BaBi (space group P-6m2) was studied in r2SCAN+D3(BJ), where its unit cell volume (Z = 2) equals 180.9 Å³.

Within r2SCAN+D3(BJ), HfPtSe2Te2 (space group Cm) is found to have a unit cell volume of 311.4 Å³ and a number of formula units Z of 2.

Ti2Ga3 (space group P4/m) was studied in r2SCAN, where its unit cell volume (Z = 2) equals 154.8 Å³.

AcMg2Si2 (space group P4/mmm) was studied in PBEsol, where its unit cell volume equals 111.4 Å³ and its number of formula units Z equals 1.

Within r2SCAN, Ba5Bi2OS (space group P4/mmm) is found to have a unit cell volume (Z = 1) of 338.0 Å³.

MgHfAs2 (space group C2/m) was studied in MS-B86bl, where its unit cell volume (8 atoms) equals 164.6 Å³ and its volume per atom equals 20.57 Å³.

Within HSE06, CaSi(BO3)2 (space group R-3) is found to have a unit cell volume (hexagonal axes) of 283.2 Å³ and a number of formula units Z of 3.

Within LDA, BaCaZr2O6 (space group P4/mmm) is found to have a unit cell volume of 138.3 Å³ and a number of atoms in the cell of 10.